Simulation summary

According to r²SCAN+rVV10, Pa-3 CuS2(100) on P4/nmm CaHCl(001) has a d$_{min}$ (film–substrate) of 3.23 Å and a dipole-induced potential shift at the interface of 0.00232 eV.
At the DFT (PBEsol) level, Ga$_5$InP$_5$As in P3m1, no. 156 shows a lowest zone-center optical phonon frequency (negative if imaginary) of 41.85 1/cm.
According to DFT (r2SCAN), La2PdCuZn4 in Amm2 has a plasma energy ħω_p of 3.36 eV, a root-mean-square Fermi velocity of 4.60 ×10⁵ m/s, an electrical resistivity times electron MFP of 21.5 ×10⁻¹⁶ Ω m², a lowest plasma frequency ω$_p$ of 2.71 eV, a maximum plasma frequency of 3.85 eV and a ρλ product along the best axis of 17.6 ×10⁻¹⁶ Ω m².
According to DFT (LDA), Na$_2$H$_2$I$_3$Br in Fmm2, no. 42 (remark: doubtful) has a harmonic mean of the directional hole effective masses of 0.659 m0.
According to DFT (r2SCAN), the platinum gold phosphide Pt$_4$Au$_5$P in P$\bar{3}$m1, no. 164 has a crystallographic density D$_x$ of 18.31 g/cm^3, a ΔE vs. competing phases of 140 meV atom⁻¹, a cohesive energy per atom of 4.34 eV/atom and a DOS(E$_F$) of 0.42 per eV per atom.
According to DFT (r2SCAN), intermetallic BaPd$_6$Ga$_{12}$ in R$\bar{3}$m, no. 166 has a reflectance trough wavelength of 570 nm and a minimum reflectance of the dip of 60 %.
At the DFT (r2SCAN) level, the radium bismuth fluoride RaBi$_2$F$_{12}$ in P1, no. 1 shows an E$_{hull}$ of 0.0 meV atom⁻¹, a cohesive energy per atom of 3.56 eV/atom, a crystallographic density D$_x$ of 5.71 g/cm^3 and an energy of formation including the spin-orbit interaction of -2.381 eV/atom.
At the DFT (r2SCAN) level, intermetallic Li$_5$Sr$_2$Ag$_5$ in Pmmm, no. 47 shows a DOS at the Fermi level of 0.37 per eV per atom.
According to r²SCAN shifted to the HSE06 gap+SOC, SrYbCN$_2$Cl$_2$ in Cm, no. 8 has a calculated absorption onset energy minus bandgap of 0.21 eV, a threshold energy for direct absorption of 10 per micrometer of 2.90 eV, a direct contribution to the absorption coefficient at 589 nm of 0.00 per μm and an ideal PCE at 0.5 μm absorber thickness (direct transitions only) of 8.3 %.
According to DFT (r2SCAN), Ga5P3Se3 in Pmm2 has an average electron effective mass of 0.22 m0.
At the r²SCAN+rVV10 level, the potassium thallium bromide KTl$_5$Br$_6$ in C2/m, no. 12 shows an E$_{hull}$ of 28 meV atom⁻¹, a cohesive energy per atom of 2.90 eV/atom, a crystallographic density D$_x$ of 5.95 g/cm^3 and an energy of formation including the spin-orbit interaction of -1.026 eV/atom.
According to DFT (r2SCAN), the yttrium cobalt indium germanide Y$_2$Co$_4$InGe$_3$ in P$\bar{4}$m2, no. 115 has a calculated VBM–CBM gap of 0.00 eV.